When VAg3Se2S2 (Cmm2, #35) is calculated with r²SCAN+rVV10, the cell volume is 430.6 Å³, the number of formula units Z is 2 and the volume per atom is 26.91 Å³.

We ran vdW-DF3-opt2 on Ti2CrRh (P4/mmm) and found that its cell volume (Z = 1) is 56.00 Å³.